- BaCa5Ag6 (Cmmm): r²SCAN volume of the unit cell (Z = 2) 636.2 Å³